Simulation summary

Crystal	Space group	Case	Functional	Remark	Result	expt.
CaIn2F8	No. 12	Sn atom occupying an In lattice site (Sn_In)	r²SCAN with HSE06 band edges	-	full width at half maximum of the emission band at 300 K for hole capture at charge -1 0.83 eV	-
HfNiGa	P-62m	(10-10) surface, 11.8 Å film	r²SCAN+SOC	-	electronic density of states near the Fermi level (within about 0.2 eV) 0.525 states/eV per atom	-
SrY2Pd3	No. 123	-	r²SCAN	-	ΔHf -0.80 eV/atom	-
Ag4InGa3	Imm2	-	r²SCAN	-	density of states at the Fermi level 0.33 per eV per atom	-
chalcopyrite copper aluminum ditelluride	-	-	r²SCAN and r²SCAN+rVV10	signs depend on the cell's orientation	electronic term of the EO tensor element r41 -1.88 pm/V; electronic term of the EO tensor element r63 -1.87 pm/V	-
osmium dioxide	No. 136	-	vdW-DF-cx	-	ΔHf -0.99 eV/atom	formation enthalpy -70.4 kcal/mol (298 K)
Cd3O2S	No. 9	O vacancy (V_O), 4a (0.41, 0.26, 0.64), allowed μi giving the lowest defect ΔHf	r²SCAN with HSE06 band edges	further charges may be stable	formation energy with the Fermi level at midgap -0.65 eV	-
fergusonite yttrium niobate	No. 15	O vacancy (V_O), 8f site, fractional coordinates 0.25, 0.47, 0.2	DD-RSH-CAM	further charges may be stable	(+/2+) thermodynamic transition level above the valence band edge 3.93 eV; (+/2+) thermodynamic transition level below the conduction band edge 2.46 eV; (0/+) thermodynamic transition level above the valence band edge 4.67 eV; (0/+) thermodynamic transition level below the conduction band edge 1.72 eV; (-/0) thermodynamic transition level above the valence band edge 5.46 eV; (-/0) thermodynamic transition level below the conduction band edge 0.94 eV	-
ScIrPdZn	No. 216	-	r²SCAN	-	real part of the dielectric constant at a wavelength of 633 nm -7.6; imaginary permittivity ε″ at 633 nm 15	-
CaEr2S4	Pnma	-	r²SCAN shifted to the HSE06 gap	-	long-wavelength limit of the optical refractive index n∞ 2.36; electronic part of the relative permittivity (εel) 5.55; optical constant n at 589 nm 2.48; birefringence Δn at long wavelengths 0.077; 589 nm birefringence 0.097; absorption threshold for vertical transitions at α = 1 μm⁻¹ 3.24 eV	-
Ni3Al7	No. 229	-	r²SCAN	-	C_abs/V of a small sphere in water (400–700 nm) 10 μm²/μm³; C_abs/V of a small sphere in water (700–1350 nm) 5.5 μm²/μm³	-
Cr4Al	-	(110)-oriented film, ~9 Å thick ({310} of the parent cubic lattice), outermost Cr replaced by Mo	HSE06	-	electronic density of states near the Fermi level (within about 0.2 eV) 0.483 states/eV per atom	-
RbK2VSe3S	No. 62	-	r²SCAN+rVV10	-	density 3.34 g/cm³; energy relative to competing phases -12 meV per atom; cohesive energy of the solid 3.66 eV/atom	-
Y2NiAl7	No. 109	-	r²SCAN	-	main component Vzz of the EFG tensor at Ni 0.52 ×10²¹ V/m²; asymmetry parameter η of the Ni EFG tensor 0.64; magnitude of CQ(Ni) 2.03 MHz; highest NQR transition frequency for Ni 1.08 MHz	-
Zr4Ru7Ge6	No. 229	-	r²SCAN	-	interband ε2 at 0.5 eV 26; interband ε2 at 0.75 eV 52; interband ε2 at 1 eV 29; interband ε2 at 1.25 eV 20; interband ε2 at 1.5 eV 20; interband ε2 at 2 eV 38	-
Ir5Pt	P4/mmm	-	r²SCAN	-	occupation n_5d per Ir atom 7.8; centroid of the occupied Ir 5d PDOS (EF = 0) -3.95 eV; occupation n_5d per Pt atom 8.9; centroid of the occupied Pt 5d PDOS (EF = 0) -4.10 eV	-
Ca2Ti2SnO8	C2/m	-	r²SCAN	-	B/G ratio 2.99; longitudinal sound velocity vL 6.74 km s⁻¹; transverse sound velocity 3.24 km s⁻¹; average elastic wave velocity vm 3.65 km s⁻¹; Debye temperature (ΘD) 463 K; theoretical minimum κL 1.3 W/mK	-
Sr2Au3GaSn4	No. 115	-	r²SCAN	-	occupation n_5d per Au atom 9.7; centroid of the occupied Au 5d PDOS (EF = 0) -5.05 eV; occupation n_4s per Ga atom 1.3; centroid of the occupied Ga 4s PDOS (EF = 0) -6.36 eV; occupation n_4p per Ga atom 2.2; centroid of the occupied Ga 4p PDOS (EF = 0) -3.86 eV	-
LaNiCuGaSn	No. 129	-	r²SCAN	-	L* 74; a* value 2; CIE b* 3; metric chroma C*ab 4	-
Li4SrCu3F12	No. 204	-	HSE06	-	highest Cu on-site moment magnitude within atom-centered spheres 0.81 Bohr magnetons	-
Pr3Pt3Sb4	No. 220	-	r²SCAN	4f levels left out	calculated energy band gap 0.00 eV	-
Zn7S4Te3	No. 160	-	PET-OMat-S (machine-learned potential)	-	lowest optical phonon frequency at Γ (imaginary shown as negative) 26.69 1/cm; lattice thermal conductivity at 300 K, averaged over x, y and z 5.791 W/mK; 300 K lattice thermal conductivity (LTC) transverse to the c axis 6.409 W/mK; c-axis lattice thermal conductivity at 300 K 4.554 W/mK; directionally averaged lattice thermal conductivity at 300 K without isotope scattering 5.953 W/mK	-
CdSe/Zn0.5625Cd0.4375Se0.9375Te0.0625 heterojunction, strained to Zn0.125Cd0.875Se (001)	-	-	HSE06 with spin–orbit coupling	-	ΔEc (Zn0.5625Cd0.4375Se0.9375Te0.0625 relative to CdSe) 0.321 eV; ΔEv (CdSe relative to Zn0.5625Cd0.4375Se0.9375Te0.0625) -0.169 eV; calculated Eg(CdSe) 1.37 eV; calculated Eg(Zn0.5625Cd0.4375Se0.9375Te0.0625) 1.53 eV	-
NH4B5O6(OH)4·2H2O	No. 41	-	r²SCAN+rVV10	-	average Bader volume per N atom 15.7 Å3; average Bader volume per H atom 2.0 Å3; average Bader volume per B atom 1.5 Å3; average Bader volume per O atom 17.9 Å3	-